We ran r2SCAN on RhPtAuIn [Pmmm] and found that its principal component of the electric field gradient at the rhodium site is -3.68 ×10²¹ V/m², its principal component of the electric field gradient at the indium site is -3.72 ×10²¹ V/m², its asymmetry parameter η of the In EFG tensor is 0.82, its absolute value of the nuclear quadrupole coupling constant of indium is 69.5 MHz and its In NQR frequency ν_NQR (highest line) is 10.9 MHz.

We ran r2SCAN on Heusler Co2MnGe(100) surface (terminated by 2 Co, with MnGe beneath and, on the other side, MnGe-terminated, with 2 Co beneath) and found that its average surface energy of the two slab faces is 2.20 J/m2 and its average of the principal surface stresses (mean of both faces, tension positive) is 2.8 N/m.